DFT results

At the r2SCAN+U level, CeBrCl2 (P2_1/m, No. 11) shows a Cl 3p-band center vs. VBM (occupied states) of -2.87 eV. At the r2SCAN+rVV10 level, Rb2BaPaSe4 (P2/m, No. 10) shows a Pa 5f-band center vs. VBM (occupied states) of -0.90 eV, a Se 4p orbital occupancy per atom of 4.9 and a Se 4p-band center vs. VBM (occupied states) of -2.57 eV. According to r2SCAN+rVV10, KTl2SrBr5 (Cmc2_1, No. 36) has a Br 4p-band center vs. VBM (occupied states) of -1.51 eV. At the r2SCAN+U+rVV10 level, MnPuI6 (P-31m) shows an I 5p-band center vs. VBM (occupied states) of -1.59 eV. At the r2SCAN+rVV10 level, LaI2Br (Cmcm) shows a Br 4p-band center vs. VBM (occupied states) of -2.19 eV. At the r2SCAN level, BaMnP2S8 (P-3, No. 147) shows a S 3p-band center vs. VBM (occupied states) of -2.58 eV. According to r2SCAN+U+rVV10, Cu2SbCl6 (C2, No. 5) has a Cl 3p-band center vs. VBM (occupied states) of -2.89 eV. At the r2SCAN+rVV10 level, Cs3Tl3CaCl8 (R-3m, No. 166) shows a Cl 3p-band center vs. VBM (occupied states) of -1.49 eV.